Computed values

Within r²SCAN+U, scaled to measurement, the strontium calcium tin oxide SrCaSn₂O₆ in Pmc2₁ is found to have a photoluminescence (PL) emission energy of divalent manganese from r2SCAN with a Hubbard U correction of 2.01 eV. Within r²SCAN+U, the potassium copper aluminum fluoride KCuAlF₆ in Pnma is found to have a K 3p electron count per atom (filled states) of 6.0, a centre of gravity of the occupied K 3p states with respect to the top of the valence band of -10.35 eV, a Cu 3d electron count per atom (filled states) of 9.1, a centre of gravity of the occupied Cu 3d states with respect to the top of the valence band of -2.65 eV, an Al 3p electron count per atom (filled states) of 0.5 and a centre of gravity of the occupied Al 3p states with respect to the top of the valence band of -4.31 eV. Within DFT-r2SCAN, GaSnAsO₆ in P-31c is found to have a F_vib including zero-point energy at 50 K of 79 meV/atom, a F_vib including zero-point energy at 100 K of 78 meV/atom, a F_vib including zero-point energy at 200 K of 72 meV/atom, a F_vib including zero-point energy at 298 K of 60 meV/atom, a F_vib including zero-point energy at 600 K of -11 meV/atom and a F_vib including zero-point energy at 1000 K of -158 meV/atom. iron cobaltite (Co₂FeO₄) in Imma was studied in r²SCAN+U, where its formation energy per atom equals -1.4 eV/atom. Within DFT-r2SCAN, intermetallic V₃Mo₃Sn₂ in R32 (remark: metallic, and in good metals electrons carry most of the heat) is found to have an electronic thermal conductivity LσT at 300 K (Wiedemann–Franz) of 12 W/m·K, a Pugh ratio (K/G) of 2.14, a longitudinal sound velocity of 6.09 km/s, a transverse speed of sound of 3.27 km/s, an average speed of sound of 3.65 km/s, a Debye temp. of 434 K and a κ_min of 1.1 W/m·K. The (100) surface of intermetallic VRh₂Pt in Ama2 (6.5 Å film) was studied in r²SCAN+SOC, where its vacuum work function equals 5.2 eV. TiTaPtAl5 in Pmm2 was studied in mBEEF (remark: doubtful: it includes the strain energy of another functional's geometry), where its formation energy per atom equals -0.5 eV/atom. BaAg₂SnTeSe₃ in P1 was studied in r²SCAN+rVV10 and r²SCAN, where its k²_max (thickness-shear mode) equals 4.4 %, its maximum effective transverse piezoelectric coefficient e_31,f equals 0.46 C/m2 and its maximum energy harvesting figure of merit equals 1.8 GPa. A random alloy of ZrO1.25S0.75 in P21/c was studied in DFT-HSE06 (remark: The cell didn't keep the structure that is given, since its atoms moved up to 1.4 Å from their sites, so its values are those of a distorted form), where its theoretical band gap in the presence of spin-orbit coupling equals 2.54 eV. Within DFT-HSE06, the (111) surface of vacancy-ordered double perovskite cesium chlorostannate in Fm-3m (outermost layer CsCl₃, subsurface Sn, from the bulk band edges) is found to have a VBM depth below vacuum of 7.7 eV. Within r²SCAN + SOC, mobile electrons in Au₂TeS in Cm (remark: The undoped crystal's own electrons and holes change the coefficient by 10 μV/K or more up to 10²⁰ per cm³ at 300 K, up to 10²⁰ at 600 K and up to 10²⁰ at 900 K, and the second set's often at heavier doping and lower temperature too. Those values hang on the overlap, and on giving electrons and holes the same relaxation time. r2SCAN can close a real gap. HSE06 gives these bands no gap) is found to have an absolute Seebeck coefficient S(T = 300 K) at doping level N = 1e+18 cm⁻³ of -6 uV/K, an absolute Seebeck coefficient S(T = 300 K) at doping level N = 1e+19 cm⁻³ of -7 uV/K, an absolute Seebeck coefficient S(T = 300 K) at doping level N = 1e+20 cm⁻³ of -18 uV/K and an absolute Seebeck coefficient S(T = 300 K) at doping level N = 1e+21 cm⁻³ of -21 uV/K. Interstitial H in HgZnTe2 in P-4m2 (in the growth that favours it most) was studied in r²SCAN+rVV10 with HSE06 band edges (remark: further charges may be stable), where its formation energy (E_F = E_g/2) equals 1.66 eV. Within DFT-r2SCAN, calcium nitride chloride (Ca₂NCl) in R-3m is found to have an energy above the ground-state hull of 0.0 meV/atom, a cohesive energy of 4.39 eV/atom and a density ρ of 2.84 g/cm³. Within DFT-r2SCAN, intermetallic ScCo₄Ru in F-43m is found to have an ε_2^inter(0.5 eV) of 85, an ε_2^inter(0.75 eV) of 69, an ε_2^inter(1 eV) of 62, an ε_2^inter(1.25 eV) of 35, an ε_2^inter(1.5 eV) of 30 and an ε_2^inter(2 eV) of 30. A carbon-on-nitrogen substitution in wurtzite aluminium nitride in P6₃mc was studied in DFT-HSE06, where its ZPL (e⁻ capture at q = 0) equals 3.91 eV, its d_FC (electron capture, initial charge state 0) equals 0.87 eV, its mean energy of the phonons coupled to electron capture by a center of charge 0 equals 82 meV, its lower bound on the Huang–Rhys factor S for electron capture in charge state 0 equals 10.6, its classical barrier for electron capture by multiphonon emission at a center of charge 0 equals 2.65 eV and its free-to-bound emission peak (radiative electron capture, initial q = 0) equals 3.04 eV. Within DFT-PBEsol, intermetallic YPtAg in Cmcm is found to have a ρ(300 K) of 15 micro-ohm cm. Within DFT-r2SCAN, GaAl₃PBi₃ in Cm is found to have a lowest zone-center optical phonon frequency (negative if imaginary) of 36.39 cm^-1. Within DFT-r2SCAN, the cadmium zinc oxide Cd₅ZnO₆ in C2/m is found to have a principal component of the electric field gradient at the zinc site of -2.64 ×10²¹ V/m², an EFG asymmetry parameter η at the Zn site of 0.16, a Zn quadrupolar coupling magnitude of 7.80 MHz and a highest NQR transition frequency for Zn of 2.33 MHz. the magnesium zinc oxide MgZn₃O₄ in Pmn2₁ was studied in DFT-r2SCAN, where its Zn 3d electron count per atom (filled states) equals 9.9, its centre of gravity of the occupied Zn 3d states with respect to the top of the valence band equals -4.33 eV, its O 2p electron count per atom (filled states) equals 5.4 and its centre of gravity of the occupied O 2p states with respect to the top of the valence band equals -2.64 eV. the titanium vanadium nitride Ti₃VN₄ in Cmmm was studied in PET-OMAD-S (machine-learned potential), where its lowest zone-center optical phonon frequency (negative if imaginary) equals -95.81 cm^-1. Mg6NiCu5 in Immm was studied in DFT-r2SCAN, where its real part of the dielectric function at 633 nm equals -16 and its imaginary part of the dielectric function at 633 nm equals 21. La3Y2Au3 in Immm was studied in DFT-r2SCAN, where its shear modulus μ equals 20.9 GPa, its Young's modulus equals 55.9 GPa, its Poisson ratio (ν) equals 0.34, its density ρ equals 8.69 g/cm³, its B equals 57.3 GPa and its universal anisotropy factor A_U equals 0.12. The (130) surface of CaRu2Ga3 in Cmcm was studied in DFT-r2SCAN, where its vacuum work function equals 3.9 eV. Within r²SCAN+rVV10, the copper gallium chromium telluride CuGaCr₄Te₈ in F-43m is found to have a plasma frequency ω_p of 0.87 eV, a square root of the mean-square Fermi velocity of 2.91 ×10⁵ m/s, a figure of merit ρ_0λ of 221 ×10⁻¹⁶ Ω m² and a transport spin polarization P_t of -41 %.